DFT results

With DFT (r2SCAN), we obtain for Ag2HfF6 [P21/c] a main component V_zz of the EFG tensor at Ag of 3.28 ×10²¹ V/m², an asymmetry parameter of the electric field gradient at Ag of 0.70, a main component V_zz of the EFG tensor at Hf of 7.68 ×10²¹ V/m², an asymmetry parameter of the electric field gradient at Hf of 0.36, an absolute value of the nuclear quadrupole coupling constant of hafnium of 625 MHz and a highest Hf NQR frequency of 132 MHz.

With DFT (r2SCAN), we obtain for Ga3Pd2Sc2 [C2/m] a main component V_zz of the EFG tensor at Sc of -1.20 ×10²¹ V/m², an asymmetry parameter of the electric field gradient at Sc of 0.40, an absolute value of the nuclear quadrupole coupling constant of scandium of 6.39 MHz, a highest Sc NQR frequency of 1.35 MHz, a main component V_zz of the EFG tensor at Pd of 3.21 ×10²¹ V/m² and an asymmetry parameter of the electric field gradient at Pd of 0.54.

With DFT (r2SCAN), we obtain for Au4MnY [P4/mmm] a main component V_zz of the EFG tensor at Y of -1.19 ×10²¹ V/m², an asymmetry parameter of the electric field gradient at Y of 0.00, a main component V_zz of the EFG tensor at Mn of -1.07 ×10²¹ V/m², an asymmetry parameter of the electric field gradient at Mn of 0.00, an absolute value of the nuclear quadrupole coupling constant of manganese of 8.51 MHz and a highest Mn NQR frequency of 2.55 MHz.

Calculations on LaPdAu3 [P21/m] with DFT (r2SCAN) yield a main component V_zz of the EFG tensor at La of -8.82 ×10²¹ V/m², an asymmetry parameter of the electric field gradient at La of 0.97, an absolute value of the nuclear quadrupole coupling constant of lanthanum of 43.9 MHz, a highest La NQR frequency of 8.46 MHz, a main component V_zz of the EFG tensor at Pd of -11.6 ×10²¹ V/m² and an asymmetry parameter of the electric field gradient at Pd of 0.30.

Calculations on SrZn3C4O12 [R32] with DFT (r2SCAN) yield a main component V_zz of the EFG tensor at Sr of -5.34 ×10²¹ V/m², an asymmetry parameter of the electric field gradient at Sr of 0.00, an absolute value of the nuclear quadrupole coupling constant of strontium of 39.4 MHz, a highest Sr NQR frequency of 6.57 MHz, a main component V_zz of the EFG tensor at Zn of 0.98 ×10²¹ V/m² and an asymmetry parameter of the electric field gradient at Zn of 0.52.

Calculations on PdRb4O4 [C2/m] with DFT (r2SCAN) yield a main component V_zz of the EFG tensor at O of -10.1 ×10²¹ V/m², an asymmetry parameter of the electric field gradient at O of 0.13, an absolute value of the nuclear quadrupole coupling constant of oxygen of 6.27 MHz and a highest O NQR frequency of 1.88 MHz.

With DFT (r2SCAN), we obtain for RhMgEu [P-62m] a main component V_zz of the EFG tensor at Eu of -3.40 ×10²¹ V/m², an asymmetry parameter of the electric field gradient at Eu of 0.79, an absolute value of the nuclear quadrupole coupling constant of europium of 74.2 MHz, a highest Eu NQR frequency of 20.3 MHz, a main component V_zz of the EFG tensor at Mg of -0.64 ×10²¹ V/m² and an asymmetry parameter of the electric field gradient at Mg of 0.32.

With DFT (r2SCAN), we obtain for brüggenite (Ca(IO3)2·H2O) a main component V_zz of the EFG tensor at Ca of -1.52 ×10²¹ V/m², an asymmetry parameter of the electric field gradient at Ca of 0.71, an absolute value of the nuclear quadrupole coupling constant of calcium of 1.50 MHz and a highest Ca NQR frequency of 0.303 MHz.

Calculations on GaInAu2La [P4/nmm] with DFT (r2SCAN) yield a main component V_zz of the EFG tensor at Ga of -3.79 ×10²¹ V/m², an asymmetry parameter of the electric field gradient at Ga of 0.00, an absolute value of the nuclear quadrupole coupling constant of gallium of 15.7 MHz and a highest Ga NQR frequency of 7.84 MHz.

With r2SCAN+U, we obtain for Ca2Fe(BO3)2 [P-1] a main component V_zz of the EFG tensor at B of 2.68 ×10²¹ V/m², an asymmetry parameter of the electric field gradient at B of 0.12, an absolute value of the nuclear quadrupole coupling constant of boron of 2.63 MHz and a highest B NQR frequency of 1.32 MHz.

Calculations on gadolinium molybdate (Gd2Mo3O12) [P-421m] with DFT (r2SCAN) yield a main component V_zz of the EFG tensor at Gd of -10.5 ×10²¹ V/m², an asymmetry parameter of the electric field gradient at Gd of 0.02, an absolute value of the nuclear quadrupole coupling constant of gadolinium of 321 MHz and a highest Gd NQR frequency of 161 MHz.

With r2SCAN+rVV10, we obtain for rubidium germanium iodide (RbGeI3) [Pnma] a main component V_zz of the EFG tensor at Rb of 1.80 ×10²¹ V/m², an asymmetry parameter of the electric field gradient at Rb of 0.73, an absolute value of the nuclear quadrupole coupling constant of rubidium of 5.81 MHz, a highest Rb NQR frequency of 3.15 MHz, a main component V_zz of the EFG tensor at Ge of -2.68 ×10²¹ V/m² and an asymmetry parameter of the electric field gradient at Ge of 0.18.